HSE12s predicts that rhombohedral GST124 (space group R3m, rhombohedral) (-2% biaxial strain in the (0001) plane) has a calculated smallest direct gap of 0.369 eV.
DFT (PBEsol) predicts that tetragonal K$_{2}$MgGeS$_{4}$ (space group I$\bar{4}$2m, tetragonal) has a calculated smallest direct gap of 2.792 eV.
r2SCAN+D3(BJ) gives orthorhombic gallium vanadate (space group Cmcm, orthorhombic) a calculated smallest direct gap of 3.615 eV.
r2SCANh predicts that cubic zirconium(IV) sulfide (space group Fd$\bar{3}$m, cubic) has a calculated smallest direct gap of 1.295 eV.